First-principles data

crystal	space group	case	method	remark	result	expt.
Ni₃SnO₅	C2/c	-	r2SCAN+U+rVV10	-	theoretical density 6.54 g/cm³; energy above the convex hull of competing phases 92 meV atom⁻¹	-
NbRhGe	F-43m	+0.5% uniaxial strain along [110]	r²SCAN	-	theoretical density 8.488 g/cm³; average nearest-neighbour interatomic distance 2.571 Å; shortest center-to-vertex distance in the Ge coordination polyhedron 2.572 Å; longest Ge bond length in the first coordination shell 2.577 Å; average transverse strain -0.155 %	-
Cs8Pb7HgBr24	P-1	-	r2SCAN+rVV10	-	theoretical density 4.99 g/cm³; energy above the convex hull of competing phases 17 meV atom⁻¹; energy of cohesion 3.04 eV atom⁻¹	-
Y2ScAlN4	Pmm2	-	HSE	-	theoretical density 5.175 g/cm³; average nearest-neighbour interatomic distance 2.215 Å; unit cell dimension a 3.218 Å; cell length b 4.715 Å; c-axis length 6.469 Å; Al-site bond length averaged over the 6 nearest neighbours 2.226 Å	-
La₂LuAlSi₂O₁₀	P-1	-	r²SCAN	-	theoretical density 5.71 g/cm³; energy above the convex hull of competing phases 63 meV atom⁻¹; energy of cohesion 6.81 eV atom⁻¹	-
Bi₄Te₅S	Cm	-	rev-vdW-DF2	-	theoretical density 7.46 g/cm³; energy above the convex hull of competing phases 27 meV atom⁻¹	-
amorphous ZrHfLaOxNy (Zr:Hf:La = 50:30:20, O:N = 85:15)	-	-	r2SCAN+rVV10	a learned potential made the glass	mass per unit volume 6.87 g/cm³	-
glassy tin aluminum oxide (Sn₀.₇₈Al₀.₂₂O₁.₈₉)	-	-	r2SCAN+rVV10	a learned potential made the glass	density (d) 5.982 g/cm³; Young modulus 126.730 GPa; mean cationic coordination number ⟨CN⟩ 5.626; mean bond length ⟨d⟩ 2.021 Å; energy of formation ΔEf -2.011 eV atom⁻¹	-
amorphous Sb24Ge21Si13Te42	-	-	a learned potential	-	mass per unit volume 5.231 g/cm³; atomic density (N) 30.969 atoms/nm³; mean coordination number (MCN) 3.103	-
HfMnCoRh	F-43m	-	r²SCAN	-	theoretical density 11.05 g/cm³; average nearest-neighbour interatomic distance 2.682 Å; unit cell dimension a 6.194 Å; Co-site bond length averaged over the 8 nearest neighbours 2.682 Å	-
Sc₄FeAu	C2/c	-	r²SCAN	-	theoretical density 5.82 g/cm³	-
Co₂RhNi₂Al₅	Amm2	-	GGA-PBEsol	-	theoretical density 6.606 g/cm³; average nearest-neighbour interatomic distance 2.462 Å; unit cell dimension a 2.843 Å; cell length b 4.089 Å; c-axis length 20.46 Å; Rh-site bond length averaged over the 14 nearest neighbours 2.677 Å	-
Cs₄FeRuO₆	Amm2	-	r2SCAN+U	-	theoretical density 5.44 g/cm³; energy above the convex hull of competing phases 66 meV atom⁻¹; DOS(EF) 0.31 per eV per atom	-
glassy silicon calcium oxide (Ca/(Si+Ca) = 0.49)	-	-	r2SCAN+rVV10	a learned potential made the glass	density (d) 2.828 g/cm³; Young modulus 71.710 GPa; mean cationic coordination number ⟨CN⟩ 5.013; mean bond length ⟨d⟩ 2.075 Å; energy of formation ΔEf -3.212 eV atom⁻¹	-
Fr₂PdF₆	Fm-3m	-	HSE	-	theoretical density 5.496 g/cm³; average nearest-neighbour interatomic distance 2.222 Å; unit cell dimension a 9.304 Å; Pd-site bond length averaged over the 6 nearest neighbours 1.910 Å	-
Pb₂F₃	Im-3m	-	r2SCAN+rVV10	-	theoretical density 8.32 g/cm³; energy above the convex hull of competing phases 206 meV atom⁻¹; energy of cohesion 3.90 eV atom⁻¹; DOS(EF) 0.19 per eV per atom	-
Os₅Cu₂Zn₂H	P-3m1	-	r²SCAN	-	theoretical density 15.68 g/cm³; energy above the convex hull of competing phases 74 meV atom⁻¹; energy of cohesion 5.34 eV atom⁻¹; DOS(EF) 0.41 per eV per atom	-
Ba3Fe2GeO9	P-3m1	-	r²SCAN	-	theoretical density 6.721 g/cm³; average nearest-neighbour interatomic distance 2.121 Å; unit cell dimension a 5.569 Å; c-axis length 6.810 Å; Ge-site bond length averaged over the 6 nearest neighbours 1.944 Å	-
γ-Na₂BeF₄	-	-	r2SCAN+rVV10	-	theoretical density 2.58 g/cm³; energy above the convex hull of competing phases -25 meV atom⁻¹; energy of cohesion 4.66 eV atom⁻¹	density 2.47 g/cm³
La₃AlO	Cmcm	-	r2SCAN+rVV10	-	theoretical density 5.97 g/cm³	-
Cs₂NaCrF₆	Fm-3m	-	r2SCAN+U	-	theoretical density 4.61 g/cm³; energy above the convex hull of competing phases -37 meV atom⁻¹	-
MnSn2O6	P42/mnm	-	r²SCAN	-	theoretical density 6.44 g/cm³; energy above the convex hull of competing phases 44 meV atom⁻¹; energy of cohesion 4.82 eV atom⁻¹	-
BaInCuTe₂Se	Cmc2₁	-	r²SCAN	-	theoretical density 6.165 g/cm³; average nearest-neighbour interatomic distance 2.728 Å; unit cell dimension a 4.326 Å; cell length b 14.12 Å; c-axis length 11.46 Å; In-site bond length averaged over the 6 nearest neighbours 2.955 Å	-
A15 Ti₃Pd	-	-	r²SCAN	-	theoretical density 6.43 g/cm³	-
In₃Tl₃AlAs₇	R3m	-	GGA-PBEsol	-	theoretical density 6.340 g/cm³; average nearest-neighbour interatomic distance 2.613 Å; unit cell dimension a 4.305 Å; c-axis length 73.87 Å; Tl-site bond length averaged over the 4 nearest neighbours 2.670 Å	-
Ag₆Al₅	Cm	-	r²SCAN	-	theoretical density 7.17 g/cm³; energy above the convex hull of competing phases 37 meV atom⁻¹; energy of cohesion 3.21 eV atom⁻¹; DOS(EF) 0.32 per eV per atom	-
Ca₂Y₆SbSe₇	Fm-3m	-	GGA-PBEsol	-	theoretical density 5.53 g/cm³; energy above the convex hull of competing phases 12 meV atom⁻¹; DOS(EF) 0.29 per eV per atom	-
BaPtSe3	P63/mmc	-	r2SCAN+rVV10	-	theoretical density 7.18 g/cm³; energy above the convex hull of competing phases 121 meV atom⁻¹; energy of cohesion 4.39 eV atom⁻¹	-
Cu₃InO₆	Cm	-	r²SCAN	-	theoretical density 5.68 g/cm³; energy above the convex hull of competing phases 85 meV atom⁻¹; energy of cohesion 3.96 eV atom⁻¹; DOS(EF) 0.28 per eV per atom	-
melt-quenched amorphous Mn-Co-Hf (31 at.% Co and 13 at.% Hf, balance Mn)	-	-	r²SCAN	a learned potential made the glass; some cells are partly ordered	mass per unit volume 8.37 g/cm³	-
Sr₁₂Ag₂TlIn	Cmmm	-	r²SCAN	-	theoretical density 3.777 g/cm³; average nearest-neighbour interatomic distance 3.601 Å; unit cell dimension a 8.121 Å; cell length b 21.14 Å; c-axis length 8.125 Å; Tl-site bond length averaged over the 8 nearest neighbours 3.446 Å	-
stannite Cu₂ZnGeSe₄	-	-	r²SCAN	-	theoretical density 5.540 g/cm³; average nearest-neighbour interatomic distance 2.405 Å; unit cell dimension a 5.579 Å; c-axis length 11.19 Å; Ge-site bond length averaged over the 4 nearest neighbours 2.413 Å	density 5.48 g/cm³ (stannite, pycnometry), a = 5.622, c = 11.06 Å (stannite, 300 K)